[r²SCAN] Hf4ZnGa3 [Pmm2]: imaginary dielectric function ε_2 (interband only) at 3 eV = 10, imaginary dielectric function ε_2 (interband only) at 5 eV = 9.5
[r²SCAN] Rh6Zn5Ga [Cmmm]: imaginary dielectric function ε_2 (interband only) at 0.5 eV = 25, imaginary dielectric function ε_2 (interband only) at 0.75 eV = 14, imaginary dielectric function ε_2 (interband only) at 1 eV = 12, imaginary dielectric function ε_2 (interband only) at 1.25 eV = 10, imaginary dielectric function ε_2 (interband only) at 1.5 eV = 9.1, imaginary dielectric function ε_2 (interband only) at 2 eV = 12